Calculated properties

* Gd1 Pd3 in No. 221, (111) slab: r²SCAN adsorption energy of the undissociated H2S molecule with the r²SCAN meta-GGA -0.76 eV